DFT results

SrGa2O4 (strontium gallate) (Ama2, orthorhombic), (010)-oriented surface, terminated by Ga2O2 over O, from the bulk band edges / r2SCAN / surface electron affinity: 3.87 eV
Sc2SeS2 (Immm, orthorhombic), scandium self-interstitial (Sc_i) / HSE06 (remark: further charges may be stable) / transition level above valence band (+3/+2): 1.75 eV / transition level below conduction band (+3/+2): 0.38 eV
AlZnAg2F7 weberite / r2SCAN / hole mass (along b): 16 m_e / hole mass (along a): 23 m_e
NiU3O10 (P-1), at 600 K / r²SCAN+U / frequency below which heat is carried in 100 nm grains (50%): 62 cm-1 / frequency below which heat is carried in 100 nm grains (90%): 450 cm-1
Tm4O7BCl (P2_1/c, monoclinic), chlorine self-interstitial (Cl_i) / r²SCAN with HSE06 band edges (remark: 4f levels left out) / transition level above valence band (+1/0): 1.68 eV / transition level below conduction band (+1/0): 4.86 eV
ordered Cd0.5Mg0.375Zn0.125S0.25Te0.75 (Cm, monoclinic) / PET-OMAD-S (machine-learned potential) / volume: 30.4 Å³ per atom
TiP2S6 (R3, rhombohedral) / r²SCAN+rVV10 / bulk over shear modulus: 1.45 / longitudinal sound speed: 4.22 km/s / transverse sound speed: 2.53 km/s / mean sound speed: 2.80 km/s / Debye temperature: 297 K / minimum lattice thermal conductivity: 0.66 W/(m K)
Zn3Au3Cu5 (Cm, monoclinic) / r2SCAN / plasma frequency: 6.47 eV / rms Fermi velocity: 9.36 ×10⁵ m/s / resistivity times mean free path: 11.5 ×10⁻¹⁶ Ω m² / lowest plasma frequency: 5.33 eV / highest plasma frequency: 7.37 eV / resistivity times mean free path along best axis: 8.88 ×10⁻¹⁶ Ω m²
In2MgPo4 (I-42m, tetragonal) / r²SCAN+rVV10 / electron effective mass: 0.05 electron masses
Ag2MgSe2O6 (C2/m, monoclinic) / r2SCAN / electron effective mass: 1.00 electron masses
Mg2Ba2As2O (C2/m, monoclinic), mobile holes (h⁺) / r²SCAN + SOC / Seebeck coefficient at 900 K (doping 1e+18 per cm³): 752 μV/K / Seebeck coefficient at 900 K (doping 1e+19 per cm³): 555 μV/K / Seebeck coefficient at 900 K (doping 1e+20 per cm³): 358 μV/K / Seebeck coefficient at 900 K (doping 1e+21 per cm³): 172 μV/K
AuBe5 (F-43m) / r2SCAN / states at the Fermi level: 0.15 per eV per atom